DFT results

CsCu2TcI8 [C2/m, monoclinic] was studied in r²SCAN+U+rVV10, where its abs(m_spin) on Tc (SOC) equals 2.13 μ_B.